First-principles data

r2SCAN meta-GGA run on LaSi3N5 (space group P212121, #19) finished: cell volume per atom = 11.9 Å^3/atom
PET-OMAD-S (machine-learned potential) run on ordered KTlSe0.5S1.5 (space group Fmm2, #42) finished: cell volume per atom = 26.3 Å^3/atom
r2SCAN meta-GGA run on HfV2SiC4 (space group P3m1, #156) finished: cell volume per atom = 12.2 Å^3/atom
r2SCAN meta-GGA run on In24IrSi23O72 (space group C2, #5) finished: cell volume per atom = 13.5 Å^3/atom
r2SCAN meta-GGA run on Ca4Ni3O10 (space group P21/c, #14) finished: cell volume per atom = 11.1 Å^3/atom
r2SCAN meta-GGA run on ZrCrGe (space group Pnma) finished: cell volume per atom = 17.2 Å^3/atom
r2SCAN meta-GGA run on CuPt4 (space group I4/m) finished: cell volume per atom = 14.6 Å^3/atom
r2SCAN meta-GGA run on Sr5V6O18 (space group Pmmm, #47) finished: cell volume per atom = 11.4 Å^3/atom